| formula | symmetry | theory | result |
|---|---|---|---|
| tetragonal CuEuSF | P4/nmm | r2SCAN | unit cell volume (8 atoms) 130.7 Å³ |
| Li2Ti3Pd2AuIn3 | P3m1 | HSEsol | unit cell volume 183.1 Å³; number of atoms in the cell 11 |
| rhombohedral Ir4ZrHf2Mg | R-3m | r2SCAN | cell volume V (hexagonal axes) 409.4 Å³; number of formula units Z 3 |
| hexagonal AgKTe | P-6m2 | vdW-DF3-opt2 | volume of the conventional unit cell (Z = 1) 95.40 Å³ |